Ti4Cd3Hg [I4/mmm]; PBEsol; bulk modulus 103 GPa
Ru4Ir4Ni [I4/mmm], (100)-oriented surface, 8.0 Å thick film; HSE12s; theoretical band gap 0.00 eV